Calculated properties

crystal & symmetry & system & functional & volume change on inserting one F atom [Å³] & F-induced change in net cell magnetic moment (one atom added) [μB] \\
\hline
CeMn2Ge4O12 & P4/nbm & interstitial F & r2SCAN+U & -5.0 & 0.00 \\